HSE06 predicts that OsYO₄ (P2₁, #4) has a net moment per formula unit of 0.00 μB.

r2SCANh predicts that Bi₂Na₃O₆ (P2/c, #13) has a net moment per formula unit of 0.00 μB.

HSE06 predicts that CoNi₄O₈ (C2/m, #12) has a net moment per formula unit of 0.00 μB.

r2SCAN predicts that CoRh₂Hf (P4/mmm, #123) has a net moment per formula unit of 2.40 μB.